## monoclinic CsPdPaSe₃ in No. 11
r2SCAN+rVV10 results
magnetisation: 0.005 T
spin polarisation at Fermi level: 72 %

## Nb4InC2S in P-6m2
r2SCAN meta-GGA results
formation energy: -0.74 eV/atom

## monoclinic Na₃Np₂VN₆ in No. 12
r2SCAN meta-GGA results
cohesive energy: 4.76 eV/atom
density: 7.13 g/cm³
formation energy with spin-orbit coupling: -1.024 eV/atom

## rhombohedral BiSbAsTe₃SI in No. 160
r2SCAN+rVV10 results
density: 6.27 g/cm³
energy above competing phases: 39 meV/atom
cohesive energy: 2.73 eV/atom

## rhombohedral HfPt₄Al₃ in No. 166
r2SCAN meta-GGA results
colour CIELAB (L*): 81
colour CIELAB (a*): 1
colour CIELAB (b*): 10
colour CIELAB (C*): 10

## tetragonal Sr₄P₂O (001) on cubic InSb (110)
r2SCAN+rVV10 results
work of separation: 0.500 J/m²
shortest distance across: 2.73 Å
interface dipole: -1.38 eV

## TaFeCoAl in F-43m
r2SCAN meta-GGA results
calculated band gap with spin-orbit coupling: 0.00 eV

## BaCe2MnS5 in I4/mcm
r2SCAN meta-GGA results
field gradient Vzz (Ba): -3.15 ×10²¹ V/m²
field gradient's asymmetry (Ba): 0.09
quadrupole coupling size (Ba): 18.0 MHz
highest NQR line (Ba): 8.99 MHz
field gradient Vzz (Mn): -3.58 ×10²¹ V/m²
field gradient's asymmetry (Mn): 0.04

## NpAl3 in Pm-3m
r2SCAN meta-GGA results
net magnetic moment: 0.00 μB/atom

## trigonal Cs₃Sr₂CaCl₉ in No. 164
r2SCAN + SOC results
valence spin splitting: 0.00 meV
valence spin splitting coefficient α: 0.00 eV Å
conduction spin splitting: 0.00 meV
conduction spin splitting coefficient α: 0.00 eV Å

## tetragonal Rb₂GeBr₂F₄ in No. 139
optB86b-vdW results
volume: 21.8 Å³/atom

## cubic CdS (110) on cubic BaSnO₃ (110), coincidence cell 3
r2SCAN+rVV10 results
work of separation: 0.694 J/m²
shortest distance across: 1.64 Å
interface dipole: 0.322 eV